Simulation summary

Within r2SCAN, Zn4Pb2Ba4B14O31 [P1] is found to have a volume of the unit cell of 681.5 Å³ and a number of formula units Z of 1.
Ga2Cu4AuAgTe8 [Imm2] was studied in PBEsol, where its volume of the unit cell equals 854.5 Å³, its number of atoms in the cell equals 32 and its volume per atom equals 26.70 Å³.
Within LDA, GaSr3O [Pm-3m] is found to have a volume of the unit cell (5 atoms) of 125.7 Å³.
Cd4Mg3S5Se2 [R3m] was studied in PBEsol+D3, where its volume of the unit cell (hexagonal axes, Z = 3) equals 1016 Å³.
In2Al2PBi3 [Pmm2] was studied in PET-MAD-S 1.6 (machine-learned potential), where its volume of the unit cell equals 253.4 Å³ and its number of formula units Z equals 1.
Within r2SCAN, Li2S [Pnma] is found to have a volume of the unit cell of 172.8 Å³, a number of formula units Z of 4 and a volume per atom of 14.40 Å³.
Within SevenNet-l3i5 (machine-learned potential), NbZrBa2O6 [P4/mmm] is found to have a volume of the unit cell (Z = 1) of 148.6 Å³.
Within PBEsol, Sn3ZnIr4Ca2 [P-4m2] is found to have a volume of the unit cell (10 atoms) of 202.1 Å³.
Al3PtTiTa [P6_3mc] was studied in r2SCAN, where its volume of the unit cell equals 185.0 Å³, its number of atoms in the cell equals 12 and its volume per atom equals 15.42 Å³.
Within WC, rock-salt zirconium(III) nitride [Fm-3m] is found to have a volume of the unit cell of 95.18 Å³, a number of atoms in the cell of 8 and a volume per atom of 11.90 Å³.
Ga3BN2As2 [P1] was studied in PBEsol (remark: doubtful: it relaxed to a cell whose proportions differ from the given one's by over 8%), where its volume of the unit cell (Z = 1) equals 116.3 Å³.
Within vdW-DF-C09, TaBaO2 [C2/m] is found to have a volume of the unit cell (Z = 2) of 115.0 Å³.
CdHg2ZnS4 [I-42m] was studied in r2SCAN, where its volume of the unit cell equals 385.0 Å³, its number of formula units Z equals 2 and its volume per atom equals 24.06 Å³.
Ga2Al2P3Bi [P3m1] was studied in GFN1-xTB (tight binding), where its volume of the unit cell (8 atoms) equals 200.4 Å³ and its volume per atom equals 25.05 Å³.
Within MACE-MPA-0 (machine-learned potential), RuCoSi4 [P4/mmm] is found to have a volume of the unit cell of 83.66 Å³, a number of atoms in the cell of 6 and a volume per atom of 13.94 Å³.
Within r2SCAN+rVV10, CoNb3 [Pm-3n] is found to have a volume of the unit cell of 128.2 Å³ and a number of formula units Z of 2.
Nb3GaO9 [Pmc2_1] was studied in r2SCAN, where its volume of the unit cell (Z = 2) equals 314.1 Å³ and its volume per atom equals 12.08 Å³.
Rh3TaGe [Pnma] was studied in r2SCAN, where its volume of the unit cell equals 289.6 Å³, its number of formula units Z equals 4 and its volume per atom equals 14.48 Å³.
Within r2SCAN, Ba4PN [P2/m] is found to have a volume of the unit cell (Z = 1) of 258.3 Å³.
ReTe2 (rhenium ditelluride) [P-3m1] was studied in rev-vdW-DF2, where its volume of the unit cell equals 75.93 Å³, its number of formula units Z equals 1 and its volume per atom equals 25.31 Å³.
β-Ga2Se3 [Cc] was studied in r2SCAN, where its volume of the unit cell (20 atoms) equals 505.0 Å³.
Within PBEsol, MnLu6As2 [P-62m] is found to have a volume of the unit cell (Z = 1) of 197.7 Å³ and a volume per atom of 21.97 Å³.
Within SevenNet-0 (machine-learned potential), Sr3VBiO8 [R3m] is found to have a volume of the unit cell (hexagonal axes) of 634.5 Å³ and a number of formula units Z of 3.
Within HISS, L10 MnPd [P4/mmm] is found to have a volume of the unit cell (Z = 1) of 31.40 Å³.
Within r2SCAN, Cr4Al2S7 [P1] is found to have a volume of the unit cell of 244.9 Å³ and a number of atoms in the cell of 13.
Within r2SCAN, NbTi3Ba2As4O2 [Cmmm] is found to have a volume of the unit cell (Z = 2) of 491.5 Å³.
Within r2SCAN, M'-erbium orthotantalate is found to have a volume of the unit cell of 143.6 Å³, a number of formula units Z of 2 and a volume per atom of 11.97 Å³.
Within optPBE-vdW, MoWSi2 [P2_1/m] is found to have a volume of the unit cell of 115.7 Å³ and a number of atoms in the cell of 8.
Within r2SCAN+D4, SiIBr2 [C2/m] is found to have a volume of the unit cell (16 atoms) of 602.9 Å³.
In3As2Sb [P3m1] was studied in PBEsol, where its volume of the unit cell equals 180.5 Å³ and its number of formula units Z equals 1.
Within PET-OMAD-S (machine-learned potential), Al6AsN5 [P31m] is found to have a volume of the unit cell (12 atoms) of 143.7 Å³ and a volume per atom of 11.97 Å³.
Sn2MgY3 [P-3m1] was studied in r2SCAN, where its volume of the unit cell equals 159.4 Å³ and its number of atoms in the cell equals 6.